[SevenNet-l3i5 (machine-learned potential)] ZnCdO2 in R3m: conventional cell volume (hexagonal axes) = 175.7 Å³, number of formula units Z = 3
[PBEsol] InScO3 in P6_3/mmc: conventional cell volume = 128.1 Å³, number of formula units Z = 2
[PBEsol] KRb2Ag3BiSb in R3m: conventional cell volume (hexagonal axes) = 779.8 Å³, number of formula units Z = 3
[LDA] Ti4TaC2N3 in R3m: conventional cell volume (hexagonal axes, Z = 3) = 288.7 Å³